DFT results

Calculations on Ce2Sb [I4/mmm, no. 139] with DFT-PBE yield a total magnetic moment of 1.52 μB per formula unit.